First-principles data

radium iodide (RaI4) in No. 2; PBEsol; unit cell volume (Z = 2): 425.4 Å³; volume per atom: 42.54 Å³